When NbPd₃Ge₂ (P6₃/mmc, no. 194) is calculated with GGA-PBEsol (remark: doubtful: two programs disagree under PBEsol), the n at 589 nm is 3.284 and the extinction coefficient at 589 nm is 2.533.
When C₂₀H₁₆ClNO (P1̄, no. 2) is calculated with r2SCAN+rVV10 shifted to the HSE06 gap, the refractive index n at 23° from [010] (λ = 589 nm) is 1.72, the principal refractive index at 589 nm (32° from a) is 2.00 and the refractive index n for 589 nm light polarised at 24° to the c axis is 2.02.
When CaAg2CuF6 (P21/c) is calculated with r2SCAN shifted to the HSE06 gap, the refractive index n for 589 nm light polarised at 60° to the c axis is 1.57, the n (E ∥ b, λ = 589 nm) is 1.60 and the principal refractive index at 589 nm (29° from a) is 1.61.
When CsAgZnSe₂ (Cmme, no. 67) is calculated with r2SCAN+rVV10 shifted to the HSE06 gap, the refractive index na at 589 nm is 2.49, the n (E ∥ b, λ = 589 nm) is 2.36 and the RI at 589 nm (along c) is 2.48.
We ran r2SCAN+rVV10 shifted to the HSE06 gap on PdO₂ (R3̄m, no. 166) and found that its refractive index at 589 nm (E ⊥ c) is 3.14 and its RI at 589 nm (along c) is 2.39.
When Zn₂(TeO₃)Br₂ (Pccn, no. 56) is calculated with r2SCAN+rVV10 shifted to the HSE06 gap, the refractive index na at 589 nm is 2.00, the n (E ∥ b, λ = 589 nm) is 2.03 and the RI at 589 nm (along c) is 1.99.
When Cs₂RbBi₂Br₉ (P321, no. 150) is calculated with r2SCAN+rVV10 shifted to the HSE06 gap, the refractive index at 589 nm (E ⊥ c) is 2.17 and the RI at 589 nm (along c) is 2.18.
When Na₂UO₂Se₂ (C2/m, no. 12) is calculated with r2SCAN shifted to the HSE06 gap, the principal refractive index at 589 nm (21° from a) is 2.25, the refractive index n for 589 nm light polarised at 12° to the c axis is 3.44 and the n (E ∥ b, λ = 589 nm) is 4.26.
When HgCd3S4 (Pmn21) is calculated with r2SCAN+rVV10 shifted to the HSE06 gap, the refractive index na at 589 nm is 2.62, the n (E ∥ b, λ = 589 nm) is 2.62 and the RI at 589 nm (along c) is 2.66.
When AlBr₃ (P2₁/c, no. 14) is calculated with r2SCAN+rVV10 shifted to the HSE06 gap, the refractive index n for 589 nm light polarised at 20° to the c axis is 1.79, the principal refractive index at 589 nm (27° from a) is 1.83 and the n (E ∥ b, λ = 589 nm) is 1.83.
When Rb2AuBi (Cmcm) is calculated with r2SCAN+rVV10 shifted to the HSE06 gap, the refractive index na at 589 nm is 3.48, the n (E ∥ b, λ = 589 nm) is 5.21 and the RI at 589 nm (along c) is 4.73.
We ran r2SCAN+U shifted to the HSE06 gap on BaZnCo₂F₈ (P1̄, no. 2) and found that its refractive index n at 48° from [010] (λ = 589 nm) is 1.51, its principal refractive index at 589 nm (43° from a) is 1.54 and its refractive index n for 589 nm light polarised at 29° to the c axis is 1.55.
We ran r2SCAN shifted to the HSE06 gap on K₂PdO₃ (P6₃/mcm, no. 193) and found that its refractive index at 589 nm (E ⊥ c) is 2.11 and its RI at 589 nm (along c) is 2.54.
When VHBrCl₆ (P1, no. 1) is calculated with r2SCAN+rVV10 shifted to the HSE06 gap, the index of refraction at 589 nm for light polarized almost perpendicular to the ac-plane is 1.89, the principal refractive index at 589 nm (13° from a) is 2.11 and the RI at 589 nm (along c) is 2.84.
When Tl₂CuUBr₈ (P2/m, no. 10) is calculated with r2SCAN+U shifted to the HSE06 gap, the n (E ∥ b, λ = 589 nm) is 1.26, the principal refractive index at 589 nm (34° from a) is 1.97 and the refractive index n for 589 nm light polarised at 41° to the c axis is 2.12.
When Cs₂CdZrS₄ (Fddd, no. 70) is calculated with r2SCAN+rVV10 shifted to the HSE06 gap, the refractive index na at 589 nm is 2.17, the n (E ∥ b, λ = 589 nm) is 2.09 and the RI at 589 nm (along c) is 2.06.
We ran r2SCAN+rVV10 shifted to the HSE06 gap on C₂H₁₀Br₂N₄OS₂ (P2/c, no. 13) and found that its RI at 589 nm (along c) is 1.73, its n (E ∥ b, λ = 589 nm) is 1.74 and its refractive index n at 589 nm for polarisation normal to (100) is 1.93.
When Fr5OsO6 (C2/m) is calculated with r2SCAN shifted to the HSE06 gap, the principal refractive index at 589 nm (36° from a) is 1.79, the refractive index n at 30° from [010] (λ = 589 nm) is 2.03 and the principal refractive index at 589 nm (55° from a) is 2.10.
We ran r2SCAN shifted to the HSE06 gap+SOC on Rb₃(B₁₂H₁₂)At (R3̄m, no. 166) and found that its refractive index at 589 nm (E ⊥ c) is 1.83 and its RI at 589 nm (along c) is 1.82.
We ran r2SCAN shifted to the HSE06 gap on Ba6Y2W3O18 (R-3m) and found that its refractive index at 589 nm (E ⊥ c) is 2.15 and its RI at 589 nm (along c) is 2.10.
When Ba₂TiTe₄ (P2₁/m, no. 11) is calculated with r2SCAN+rVV10 shifted to the HSE06 gap, the refractive index n for 589 nm light polarised at 44° to the c axis is 3.30, the principal refractive index at 589 nm (25° from a) is 3.51 and the n (E ∥ b, λ = 589 nm) is 3.83.
When Y₃Ga₅HfO₁₄ (P321, no. 150) is calculated with r2SCAN shifted to the HSE06 gap, the refractive index at 589 nm (E ⊥ c) is 1.89 and the RI at 589 nm (along c) is 1.94.
When BaCa₃(CO₃)₄ (R32, no. 155) is calculated with r2SCAN shifted to the HSE06 gap, the refractive index at 589 nm (E ⊥ c) is 1.68 and the RI at 589 nm (along c) is 1.52.
We ran r2SCAN shifted to the HSE06 gap on Sr₃Si₄P₆ (P2₁/m, no. 11) and found that its refractive index n for 589 nm light polarised normal to (001) is 3.19, its n (E ∥ b, λ = 589 nm) is 3.27 and its refractive index na at 589 nm is 3.42.
When Li₃PuCl₇ (Cm, no. 8) is calculated with r2SCAN+rVV10 shifted to the HSE06 gap, the principal refractive index at 589 nm (28° from a) is 1.89, the n (E ∥ b, λ = 589 nm) is 1.94 and the refractive index n for 589 nm light polarised at 21° to the c axis is 1.96.
We ran r2SCAN shifted to the HSE06 gap on RbPu2F7 (Cmmm) and found that its refractive index na at 589 nm is 1.49, its n (E ∥ b, λ = 589 nm) is 1.49 and its RI at 589 nm (along c) is 1.50.
When C10H5ClO3 (P-1) is calculated with r2SCAN+rVV10 shifted to the HSE06 gap, the principal refractive index at 589 nm (34° from a) is 1.51, the refractive index n for 589 nm light polarised at 52° to the c axis is 1.97 and the refractive index n for 589 nm light polarised at 39° to the c axis is 2.14.
When CsBiBe₂Br₈ (R3̄, no. 148) is calculated with r2SCAN shifted to the HSE06 gap+SOC, the refractive index at 589 nm (E ⊥ c) is 2.22 and the RI at 589 nm (along c) is 2.27.
When RbAu(SeO₄)₂ (P1̄, no. 2) is calculated with r2SCAN shifted to the HSE06 gap, the refractive index n at 55° from [010] (λ = 589 nm) is 1.71, the principal refractive index at 589 nm (47° from a) is 1.99 and the refractive index n for 589 nm light polarised at 41° to the c axis is 2.02.
When Cs₂KHfOF₅ (I4mm, no. 107) is calculated with r2SCAN shifted to the HSE06 gap, the refractive index at 589 nm (E ⊥ c) is 1.55 and the RI at 589 nm (along c) is 1.61.
We ran r2SCAN+U shifted to the HSE06 gap on Li₂NiF₄ (Imma, no. 74) and found that its refractive index na at 589 nm is 1.44, its n (E ∥ b, λ = 589 nm) is 1.46 and its RI at 589 nm (along c) is 1.46.
When BaPb3Te4 (Cmmm) is calculated with r2SCAN+rVV10 shifted to the HSE06 gap, the refractive index na at 589 nm is 5.96, the n (E ∥ b, λ = 589 nm) is 5.82 and the RI at 589 nm (along c) is 6.01.